[r2SCAN meta-GGA] Ba2Ga3Al5 (P-4m2): enthalpy of formation = -0.38 eV/atom
[BLYP] KBrF2 (P63/mmc): enthalpy of formation = -1.99 eV/atom
[r2SCAN meta-GGA] LaTiNbO6 (P3): enthalpy of formation = -3.37 eV/atom
[BEEF-vdW] Pd2AgCu3 (P4/mmm): enthalpy of formation = -0.08 eV/atom
[r2SCAN meta-GGA] In2Mo3N6 (P63/mcm), nonmagnetic calculation: enthalpy of formation = -0.33 eV/atom
[MACE-MPA-0 (a learned potential that was trained on PBE), at its own relaxed structure and not DFT's] FeB-type titanium monosilicide (Pnma): enthalpy of formation = -0.77 eV/atom; vs expt.: formation enthalpy = -39.2 kcal/mol, or -0.85 eV/atom (298 K)
[r2SCAN meta-GGA] Ta0.25Hf0.75B2 (P6/mmm), random alloy: enthalpy of formation = -0.98 eV/atom
[r2SCAN+rVV10] TlNF (P21/c): enthalpy of formation = -1.25 eV/atom